DFT results

compound  symmetry  method  remark  result
Nb5Ga2Ge  I4/mcm  r²SCAN  -  real part of the relative permittivity at 633 nm 4.8; dielectric loss factor ε″ at 633 nm wavelength 21
Sc5As4Te  Immm  BEEF-vdW  -  calculated electronic band gap 0.00 eV
CuCoP2O7  P1  r²SCAN+U and HSE06  -  low-frequency dielectric constant 10.4
Tutton's salt (NH4)2Co(SO4)2·6H2O  -  r²SCAN+U+rVV10  -  average spin moment ms per Co site including the moments it induces 3 μ_B
Al0.75Ga0.25N/Al0.1875Ga0.8125N, pseudomorphic on GaN(0001)  -  HSE06 + spin-orbit coupling  -  conduction band offset (Al0.1875Ga0.8125N relative to Al0.75Ga0.25N) -0.693 eV; calculated energy gap of Al0.75Ga0.25N 4.544 eV; calculated energy gap of Al0.1875Ga0.8125N 3.572 eV
MnIn2Se3S  P1  r²SCAN+rVV10 shifted to the HSE06 gap  -  long-wavelength index of refraction 2.51; ion-clamped dielectric constant 6.29; real part of the complex refractive index at 589 nm 2.79; birefringence in the long-wavelength limit 0.052; Δn(589 nm) 0.132; absorption threshold for vertical transitions at α = 1 μm⁻¹ 2.22 eV
Ba2Pt4BiSb3  P-4m2  HSE  -  calculated electronic band gap 0.00 eV
CuAlC4N4  P-43m  MS1  -  calculated electronic band gap 3.20 eV
NiAl3  Cmcm  r²SCAN  -  unscreened Drude plasma energy 5.83 eV; minimum unscreened plasma energy over polarizations 5.01 eV; energy of the lowest plasmon mode 17.45 eV; Q_LSP (−ε′/ε″) at 633 nm 0.36; αs (opaque sample) 33 %; luminous transmittance of a 10 nm thick film 18 %
C26H36MnN2O14  P-1  r²SCAN+rVV10  -  E_f -0.49 eV/atom
Ta2VSe6  C2/m  r²SCAN+rVV10  -  magnetization M 0.00 μB/atom
TaMo3CN  Imm2  PET-OMAD-S (machine-learned potential)  without LO-TO splitting  ω_max(Γ) 683 1/cm
PuSe  Pm-3m  r²SCAN  doubtful; without LO-TO splitting  ω_max(Γ) 115 1/cm
YTi3  Cmcm  PET-OMat-S (machine-learned potential)  -  lowest optical phonon frequency at Γ (imaginary shown as negative) 80.20 1/cm
NiCu4Sn  F-43m  MS1  -  electronic DOS in a window of about ±0.2 eV centered on the Fermi energy 0.566 states/eV per atom
I4/mmm La2O2Te(101) on Pbam Pb3O4(110)  -  r²SCAN+rVV10  -  work per unit area to separate the interface into two free surfaces 0.69 J/m²; minimum atom–atom distance between film and substrate 2.46 Å; interface dipole (ID) -1.16 eV